Crystal  Symmetry  Case  Theory  Remark  Result
Cs3Rb2NaBr6  C2/m  -  r²SCAN+rVV10 shifted to the HSE06 gap  -  direct optical absorption onset E_onset at 1 μm⁻¹ 5.41 eV; theoretical onset–gap separation (E_onset − E_gap) 0.03 eV; direct optical absorption onset E_onset at 10 μm⁻¹ 6.17 eV; direct absorption coefficient at 589 nm 0.00 per μm; ideal solar cell efficiency for a 0.5 μm thick absorber with direct absorption only 0.0 %
MgMnI4  C2/m  -  r²SCAN+U+rVV10  -  NN Mg–I separation 2.92 Å; NN Mn–I separation 2.92 Å
NbPd2  Immm  -  PBEsol  -  lattice parameter a 2.803 Å; unit-cell parameter b 3.910 Å; c-axis length 8.351 Å
Sr4Bi2S  Cmce  -  r²SCAN with spin–orbit coupling  The undoped crystal's own electrons and holes change the coefficient by 10 μV/K or more up to 10¹⁸ per cm³ at 900 K, and the second set's often at heavier doping and lower temperature too. Those values hang on the gap, and on giving electrons and holes the same relaxation time. r2SCAN usually makes a gap too narrow. HSE06 gives these bands a gap of 0.62 eV  intrinsic Seebeck coefficient at 600 K with DOS scattering -535 μV K⁻¹; intrinsic Seebeck coefficient at 900 K with DOS scattering -362 μV K⁻¹
GaBN2  P-6m2  at 4 GPa  TASK  doubtful  m_h* (harmonic average over directions) 0.507 m_0
ZrHfAlC  P-3m1  on the lattice of ZrNbAlC  LDA  -  density of states within about 0.2 eV of the Fermi energy 0.365 states/eV per atom
InAl11O17  P63/mmc  -1% biaxial strain in the (10-10) plane  PBEsol  without LO-TO splitting  highest phonon wavenumber at q = 0 (without LO–TO splitting) 1072 cm⁻¹
ScOF  P21/c  -  r²SCAN  -  rms displacement of Sc along the a axis at 298 K 0.073 Å; RMS atomic displacement (Sc, b axis, 298 K) 0.074 Å; root-mean-square displacement of scandium along the c axis at 298 K 0.080 Å; rms displacement of O along the a axis at 298 K 0.093 Å; RMS atomic displacement (O, b axis, 298 K) 0.087 Å; root-mean-square displacement of oxygen along the c axis at 298 K 0.089 Å